First-principles data

Calculations on electron carriers in TlCu3Se2 (C2/m, #12) with HSE06+SOC yield a thermopower at room temperature for a doping level of 1e+18 cm⁻³ of -435 uV/K, a thermopower at room temperature for a doping level of 1e+19 cm⁻³ of -246 uV/K, a thermopower at room temperature for a doping level of 1e+20 cm⁻³ of -110 uV/K and a thermopower at room temperature for a doping level of 1e+21 cm⁻³ of -35 uV/K.

Calculations on electron carriers in NaClO4·2H2O (P-1, #2) with r2SCAN+SOC yield a thermopower at room temperature for a doping level of 1e+18 cm⁻³ of -424 uV/K, a thermopower at room temperature for a doping level of 1e+19 cm⁻³ of -232 uV/K and a thermopower at room temperature for a doping level of 1e+20 cm⁻³ of -79 uV/K.

Calculations on electron carriers in chalcopyrite LiInTe2 with r2SCAN+SOC yield a thermopower at room temperature for a doping level of 1e+18 cm⁻³ of -339 uV/K, a thermopower at room temperature for a doping level of 1e+19 cm⁻³ of -174 uV/K, a thermopower at room temperature for a doping level of 1e+20 cm⁻³ of -109 uV/K and a thermopower at room temperature for a doping level of 1e+21 cm⁻³ of -62 uV/K.

With HSE06+SOC, we obtain for holes in BaTiF6 (R-3m) a thermopower at room temperature for a doping level of 1e+18 cm⁻³ of 664 uV/K, a thermopower at room temperature for a doping level of 1e+19 cm⁻³ of 466 uV/K, a thermopower at room temperature for a doping level of 1e+20 cm⁻³ of 272 uV/K and a thermopower at room temperature for a doping level of 1e+21 cm⁻³ of 105 uV/K.

Calculations on positive charge carriers (holes) in In7Te10 (R32, #155) with HSE06 hybrid DFT yield a thermopower at room temperature for a doping level of 1e+18 cm⁻³ of 640 uV/K, a thermopower at room temperature for a doping level of 1e+19 cm⁻³ of 441 uV/K, a thermopower at room temperature for a doping level of 1e+20 cm⁻³ of 239 uV/K and a thermopower at room temperature for a doping level of 1e+21 cm⁻³ of -2 uV/K.

Calculations on positive charge carriers (holes) in SnTe (R3m, #160) with HSE06+SOC yield a thermopower at room temperature for a doping level of 1e+20 cm⁻³ of 69 uV/K and a thermopower at room temperature for a doping level of 1e+21 cm⁻³ of 37 uV/K.

With r2SCAN+SOC, we obtain for electron carriers in SnP2S6 (R3, #146) a thermopower at room temperature for a doping level of 1e+18 cm⁻³ of -423 uV/K, a thermopower at room temperature for a doping level of 1e+19 cm⁻³ of -238 uV/K, a thermopower at room temperature for a doping level of 1e+20 cm⁻³ of -136 uV/K and a thermopower at room temperature for a doping level of 1e+21 cm⁻³ of -76 uV/K.

Calculations on electrons in SnGe4O9 (C2) with HSE06+SOC yield a thermopower at room temperature for a doping level of 1e+18 cm⁻³ of -608 uV/K, a thermopower at room temperature for a doping level of 1e+19 cm⁻³ of -413 uV/K, a thermopower at room temperature for a doping level of 1e+20 cm⁻³ of -240 uV/K and a thermopower at room temperature for a doping level of 1e+21 cm⁻³ of -108 uV/K.

Calculations on electrons in Ag2CdSnS4 (Pmn21) with HSE06+SOC yield a thermopower at room temperature for a doping level of 1e+18 cm⁻³ of -270 uV/K, a thermopower at room temperature for a doping level of 1e+19 cm⁻³ of -105 uV/K and a thermopower at room temperature for a doping level of 1e+20 cm⁻³ of -28 uV/K.

With r2SCAN+SOC, we obtain for electron carriers in phenacite (Be2SiO4) a thermopower at room temperature for a doping level of 1e+18 cm⁻³ of -407 uV/K, a thermopower at room temperature for a doping level of 1e+19 cm⁻³ of -216 uV/K and a thermopower at room temperature for a doping level of 1e+20 cm⁻³ of -70 uV/K.

With HSE06+SOC, we obtain for positive charge carriers (holes) in cubic Rb2KGaF6 (remark: The holes are so heavy that they may hop rather than move in bands, which the calculation assumes) a thermopower at room temperature for a doping level of 1e+18 cm⁻³ of 852 uV/K, a thermopower at room temperature for a doping level of 1e+19 cm⁻³ of 654 uV/K, a thermopower at room temperature for a doping level of 1e+20 cm⁻³ of 455 uV/K and a thermopower at room temperature for a doping level of 1e+21 cm⁻³ of 257 uV/K.

Calculations on positive charge carriers (holes) in Ag3Sc3ZrS8 (R-3m, #166) with HSE06+SOC yield a thermopower at room temperature for a doping level of 1e+18 cm⁻³ of 632 uV/K, a thermopower at room temperature for a doping level of 1e+19 cm⁻³ of 436 uV/K, a thermopower at room temperature for a doping level of 1e+20 cm⁻³ of 247 uV/K and a thermopower at room temperature for a doping level of 1e+21 cm⁻³ of 69 uV/K.

Calculations on electron carriers in CaSiTeO6 (P312, #149) with r2SCAN+SOC yield a thermopower at room temperature for a doping level of 1e+18 cm⁻³ of -424 uV/K, a thermopower at room temperature for a doping level of 1e+19 cm⁻³ of -232 uV/K, a thermopower at room temperature for a doping level of 1e+20 cm⁻³ of -81 uV/K and a thermopower at room temperature for a doping level of 1e+21 cm⁻³ of -20 uV/K.

Calculations on electron carriers in Sc3VO7 (C2221, #20) with r2SCAN+SOC yield a thermopower at room temperature for a doping level of 1e+18 cm⁻³ of -614 uV/K, a thermopower at room temperature for a doping level of 1e+19 cm⁻³ of -418 uV/K, a thermopower at room temperature for a doping level of 1e+20 cm⁻³ of -233 uV/K and a thermopower at room temperature for a doping level of 1e+21 cm⁻³ of -92 uV/K.

Calculations on electrons in TiSb2 (I4/mcm) with r2SCAN+SOC (remark: The undoped crystal's own electrons and holes change the coefficient by 10 μV/K or more up to 10²¹ per cm³ at 300 K, up to 10²¹ at 600 K and up to 10²¹ at 900 K, and the second set's often at heavier doping and lower temperature too. Those values hang on the overlap, and on giving electrons and holes the same relaxation time. HSE06 gives these bands no gap) yield a thermopower at room temperature for a doping level of 1e+18 cm⁻³ of -22 uV/K, a thermopower at room temperature for a doping level of 1e+19 cm⁻³ of -22 uV/K, a thermopower at room temperature for a doping level of 1e+20 cm⁻³ of -24 uV/K and a thermopower at room temperature for a doping level of 1e+21 cm⁻³ of -31 uV/K.

With HSE06+SOC, we obtain for electrons in CoAs2 (P21/c) a thermopower at room temperature for a doping level of 1e+18 cm⁻³ of -499 uV/K, a thermopower at room temperature for a doping level of 1e+19 cm⁻³ of -321 uV/K, a thermopower at room temperature for a doping level of 1e+20 cm⁻³ of -182 uV/K and a thermopower at room temperature for a doping level of 1e+21 cm⁻³ of -85 uV/K.

Calculations on electron carriers in Ca2MgSbN (P4/mmm, #123) with HSE06+SOC yield a thermopower at room temperature for a doping level of 1e+18 cm⁻³ of -27 uV/K, a thermopower at room temperature for a doping level of 1e+19 cm⁻³ of -132 uV/K and a thermopower at room temperature for a doping level of 1e+20 cm⁻³ of -28 uV/K.

Calculations on electron carriers in Na3AlP2 (Ibam, #72) with HSE06+SOC yield a thermopower at room temperature for a doping level of 1e+18 cm⁻³ of -479 uV/K, a thermopower at room temperature for a doping level of 1e+19 cm⁻³ of -284 uV/K, a thermopower at room temperature for a doping level of 1e+20 cm⁻³ of -112 uV/K and a thermopower at room temperature for a doping level of 1e+21 cm⁻³ of -35 uV/K.

With r2SCAN+SOC, we obtain for electrons in Mo2Te3Se (P3m1) (remark: The undoped crystal's own electrons and holes change the coefficient by 10 μV/K or more up to 10¹⁸ per cm³ at 600 K and up to 10¹⁹ at 900 K, and the second set's often at heavier doping and lower temperature too. Those values hang on the gap, and on giving electrons and holes the same relaxation time. r2SCAN usually makes a gap too narrow. HSE06 gives these bands a gap of 0.95 eV) a thermopower at room temperature for a doping level of 1e+18 cm⁻³ of -549 uV/K, a thermopower at room temperature for a doping level of 1e+19 cm⁻³ of -352 uV/K, a thermopower at room temperature for a doping level of 1e+20 cm⁻³ of -173 uV/K and a thermopower at room temperature for a doping level of 1e+21 cm⁻³ of -68 uV/K.

With HSE06+SOC, we obtain for electron carriers in AgAsF6 (R-3, #148) a thermopower at room temperature for a doping level of 1e+18 cm⁻³ of -432 uV/K, a thermopower at room temperature for a doping level of 1e+19 cm⁻³ of -239 uV/K and a thermopower at room temperature for a doping level of 1e+20 cm⁻³ of -83 uV/K.

Calculations on positive charge carriers (holes) in Cu3TaTe3Se (R3m, #160) with HSE06+SOC yield a thermopower at room temperature for a doping level of 1e+18 cm⁻³ of 380 uV/K, a thermopower at room temperature for a doping level of 1e+19 cm⁻³ of 191 uV/K, a thermopower at room temperature for a doping level of 1e+20 cm⁻³ of 61 uV/K and a thermopower at room temperature for a doping level of 1e+21 cm⁻³ of 39 uV/K.

Calculations on electrons in Hf2TiNi2Pd2As4 (Pm) with HSE06+SOC yield a thermopower at room temperature for a doping level of 1e+18 cm⁻³ of 0 uV/K, a thermopower at room temperature for a doping level of 1e+19 cm⁻³ of -1 uV/K, a thermopower at room temperature for a doping level of 1e+20 cm⁻³ of -9 uV/K and a thermopower at room temperature for a doping level of 1e+21 cm⁻³ of -30 uV/K.

With HSE06+SOC, we obtain for electron carriers in Te3SeO8 (P-1, #2) a thermopower at room temperature for a doping level of 1e+18 cm⁻³ of -574 uV/K, a thermopower at room temperature for a doping level of 1e+19 cm⁻³ of -376 uV/K, a thermopower at room temperature for a doping level of 1e+20 cm⁻³ of -186 uV/K and a thermopower at room temperature for a doping level of 1e+21 cm⁻³ of -70 uV/K.

With HSE06+SOC, we obtain for electron carriers in YbMgNiH4 (P213, #198) a thermopower at room temperature for a doping level of 1e+18 cm⁻³ of -683 uV/K, a thermopower at room temperature for a doping level of 1e+19 cm⁻³ of -485 uV/K, a thermopower at room temperature for a doping level of 1e+20 cm⁻³ of -290 uV/K and a thermopower at room temperature for a doping level of 1e+21 cm⁻³ of -115 uV/K.

With r2SCAN+SOC, we obtain for electron carriers in Na2Ga2GeS6 (Fdd2, #43) a thermopower at room temperature for a doping level of 1e+18 cm⁻³ of -538 uV/K, a thermopower at room temperature for a doping level of 1e+19 cm⁻³ of -346 uV/K and a thermopower at room temperature for a doping level of 1e+20 cm⁻³ of -181 uV/K.

With HSE06+SOC, we obtain for electron carriers in KMo3Se3 (P63/m, #176) a thermopower at room temperature for a doping level of 1e+18 cm⁻³ of -2 uV/K, a thermopower at room temperature for a doping level of 1e+19 cm⁻³ of -7 uV/K and a thermopower at room temperature for a doping level of 1e+21 cm⁻³ of -17 uV/K.

With HSE06+SOC, we obtain for electrons in Ba2CaMgAl2F14 (C2/c) a thermopower at room temperature for a doping level of 1e+18 cm⁻³ of -406 uV/K, a thermopower at room temperature for a doping level of 1e+19 cm⁻³ of -215 uV/K and a thermopower at room temperature for a doping level of 1e+20 cm⁻³ of -71 uV/K.

Calculations on electron carriers in InGeO3 (C2/c, #15) with r2SCAN+SOC yield a thermopower at room temperature for a doping level of 1e+18 cm⁻³ of -643 uV/K, a thermopower at room temperature for a doping level of 1e+19 cm⁻³ of -444 uV/K, a thermopower at room temperature for a doping level of 1e+20 cm⁻³ of -248 uV/K and a thermopower at room temperature for a doping level of 1e+21 cm⁻³ of -80 uV/K.

With r2SCAN+SOC, we obtain for electrons in CaSnS2F (P4/nmm) (remark: The undoped crystal's own electrons and holes change the coefficient by 10 μV/K or more up to 10²¹ per cm³ at 300 K, up to 10²¹ at 600 K and up to 10²¹ at 900 K, and the second set's often at heavier doping and lower temperature too. Those values hang on the overlap, and on giving electrons and holes the same relaxation time. r2SCAN can close a real gap) a thermopower at room temperature for a doping level of 1e+18 cm⁻³ of -3 uV/K, a thermopower at room temperature for a doping level of 1e+19 cm⁻³ of -3 uV/K, a thermopower at room temperature for a doping level of 1e+20 cm⁻³ of -3 uV/K and a thermopower at room temperature for a doping level of 1e+21 cm⁻³ of -2 uV/K.

With r2SCAN+SOC, we obtain for holes in Ag3In(PO4)2 (C2/m) a thermopower at room temperature for a doping level of 1e+18 cm⁻³ of 712 uV/K, a thermopower at room temperature for a doping level of 1e+19 cm⁻³ of 514 uV/K, a thermopower at room temperature for a doping level of 1e+20 cm⁻³ of 318 uV/K and a thermopower at room temperature for a doping level of 1e+21 cm⁻³ of 135 uV/K.

With r2SCAN+SOC, we obtain for positive charge carriers (holes) in AgCuAl2S4 (I-42m, #121) a thermopower at room temperature for a doping level of 1e+18 cm⁻³ of 598 uV/K, a thermopower at room temperature for a doping level of 1e+19 cm⁻³ of 402 uV/K, a thermopower at room temperature for a doping level of 1e+20 cm⁻³ of 221 uV/K and a thermopower at room temperature for a doping level of 1e+21 cm⁻³ of 95 uV/K.

With HSE06+SOC, we obtain for positive charge carriers (holes) in Sb2Te5 (C2/m, #12) a thermopower at room temperature for a doping level of 1e+18 cm⁻³ of 425 uV/K, a thermopower at room temperature for a doping level of 1e+19 cm⁻³ of 232 uV/K and a thermopower at room temperature for a doping level of 1e+20 cm⁻³ of 81 uV/K.